Within LDA, TiZrTeSe2S in P2/m (remark: doubtful: it includes the strain energy of another functional's geometry) is found to have an energy relative to the composition-weighted average of ZrTiSe2S2 and ZrTiTe2Se2 in their P2/m forms of 4.367 meV/atom.